Computed values

Sc2YS (space group R-3m, no. 166) by hybrid DFT (HSE06) → elastic constant C13 33.81 GPa, elastic constant C33 138.2 GPa, elastic constant C44 22.92 GPa, ν_VRH 0.292, longitudinal sound velocity vl (polycrystalline) 5.325 km s⁻¹, S-wave velocity of the polycrystalline material 2.886 km s⁻¹
LaSbO4 (space group I41/a, no. 88) by DFT-PBEsol → elastic constant C13 76.36 GPa, elastic constant C33 167.5 GPa, elastic constant C44 33.78 GPa, ν_VRH 0.386, longitudinal sound velocity vl (polycrystalline) 5.035 km s⁻¹, S-wave velocity of the polycrystalline material 2.167 km s⁻¹